Computed values

When CoPt4 (I4/mmm) (spins alternating (101) planes) is calculated with r²SCAN (remark: doubtful: it includes the strain energy of another functional's geometry), the E − E(FM start) is 108.9 meV per Co atom.